monoclinic WTl<sub>2</sub>KCl<sub>8</sub> (P2/m) | r2SCAN+U+rVV10 | total magnetic moment per formula unit: 0.00 μB
Sn2VSSe5 (P3m1) | MS2 (remark: another spin order may be lower) | M<sub>tot</sub>: 1.05 μB per formula unit
hexagonal Al<sub>2</sub>Ca<sub>2</sub>Ge<sub>2</sub>Te (P6<sub>3</sub>/mmc) | r2SCAN | magnetic moment: 0.00 μB/formula unit
rock salt BiPu | LDA (remark: other calculations of this phase find no net moment) | magnetic moment: 5.05 μB/formula unit
orthorhombic Zn<sub>7</sub>Au<sub>4</sub>Gd<sub>3</sub> (Immm) | PBE+U (remark: another spin order may be lower) | magnetic moment per formula unit: 21.92 μB
monoclinic AlCa<sub>3</sub>LiAs<sub>2</sub>S<sub>2</sub> (P2/m) | r2SCAN+rVV10 | net moment per formula unit: 0.00 μB
Li2YRh2 (I4/mmm) | r2SCAN | total magnetic moment per formula unit: 0.00 μB
chrisstanleyite (Pd<sub>3</sub>Ag<sub>2</sub>Se<sub>4</sub>) | r2SCAN | magnetic moment per formula unit: 0.00 μB
Ti3Co3SiGe2 (P-6) | PBE (remark: another spin order may be lower) | total magnetic moment per formula unit: 0.54 μB
tetragonal SnZrGe (P4/nmm) | r2SCAN+rVV10 | magnetic moment: 0.00 μB per formula unit
NaSn (Cmcm) | r2SCAN | net magnetic moment: 0.00 μB/formula unit
monoclinic EuKSiS<sub>4</sub> (P2<sub>1</sub>) | PBE+D3 | net moment per formula unit: 6.00 μB
Ga2GeO5 (Pnma) | HSE06 | magnetic moment per formula unit: 0.00 μB
rhombohedral IrBaF (R-3m) | r2SCAN+rVV10 (remark: the magnetic order is undecided) | magnetic moment: 0.42 μB per formula unit
hexagonal GdKPo<sub>2</sub> (P6<sub>3</sub>/mmc) | PBEsol (remark: another spin order may be lower) | magnetic moment per formula unit: 7.0 μB
orthorhombic CoCuRbO<sub>2</sub> (Pbcn) | r2SCAN+U | net moment: 0.00 μB/formula unit
rhombohedral Fe<sub>3</sub>Pd (R-3m) | PBEsol | net moment: 8.31 μB/formula unit
KY(SO4)2 (C2) | PBEsol | total magnetic moment per formula unit: 0.00 Bohr magnetons
Ta2Ag2Al2C (R-3m) | r2SCAN | magnetic moment: 0.00 μB per formula unit
cubic In<sub>2</sub>Zn<sub>5</sub>Ba<sub>3</sub>O<sub>11</sub> (F-43m) | HSE06 | total magnetic moment per formula unit: 0.00 μB
rhombohedral Bi<sub>2</sub>Pb<sub>3</sub>Se<sub>6</sub> (R-3m) | r2SCAN+rVV10 | magnetic moment per formula unit: 0.00 μB
monoclinic HgPb<sub>3</sub>K<sub>8</sub>Cl<sub>16</sub> (C2/m) | r2SCAN+rVV10 | magnetic moment: 0.00 μB/formula unit
tetragonal Bi<sub>2</sub>BaLi<sub>2</sub> (I4/mmm) | r2SCAN+rVV10 | net moment per formula unit: 0.00 μB
cubic calcium hexafluorosilicate (CaSiF6) (Fm-3m, No. 225) | r2SCAN | total magnetic moment per formula unit: 0.00 Bohr magnetons
orthorhombic NiCoFe<sub>2</sub> (Imm2) | LDA (remark: another spin order may be lower) | total magnetic moment per formula unit: 6.63 Bohr magnetons
monoclinic CuBi<sub>2</sub>Cs<sub>3</sub>S<sub>5</sub> (P2/c) | r2SCANh | total magnetic moment: 0.00 μB/formula unit
cubic GdBa<sub>2</sub>SbO<sub>6</sub> (Fm-3m) | r2SCAN (remark: other calculations of this phase find no net moment) | net magnetic moment: 7.0 μB per formula unit
Ho2CBi (P63/mmc) | r2SCAN (remark: 4f moments left out) | magnetic moment: 0.00 μB/formula unit
trigonal NiCuPt (P3m1) | r2SCAN+rVV10 (remark: doubtful; another spin order may be lower) | net magnetic moment: 0.86 μB per formula unit
Ba2Zn3As2O2 (I4/mmm) | r2SCAN | total magnetic moment: 0.00 μB/formula unit
tetragonal Cr<sub>2</sub>YSi<sub>2</sub>C (P4/mmm) | r2SCAN | magnetic moment: 0.00 μB per formula unit
monoclinic V<sub>2</sub>NaSe<sub>4</sub> (P2<sub>1</sub>/m) | r2SCAN (remark: the magnetic order is undecided) | magnetic moment per formula unit: 3.0 μB